AlZnPSe (No. 160), (011̄8) surface by r²SCAN+rVV10 → E_vac − E_CBM (semilocal DFT) 3.57 eV, surface ionisation potential from a semi-local functional 5.98 eV
MoK₂F₅ (No. 15), (100) surface by r²SCAN+rVV10 → E_vac − E_CBM (semilocal DFT) 0.58 eV, surface ionisation potential from a semi-local functional 3.10 eV